DFT results

| crystal | symmetry | method | result |
|---|---|---|---|
| cadmium orthoborate (Cd3(BO3)2) | P-1 | r2SCAN+rVV10 | cell volume (22 atoms) 265.5 Å³ |
| Sr2Ni(SeO3)2Cl2 | P2_1/c | r2SCAN+U | cell volume 421.5 Å³; number of atoms in the cell 26; volume per atom 16.21 Å³ |